Calculated properties

| formula | symmetry | method | unit cell volume [Å³] | number of formula units Z |
|---|---|---|---|---|
| RuNF2 | C2/c | r²SCAN+rVV10 | 775.0 | 16 |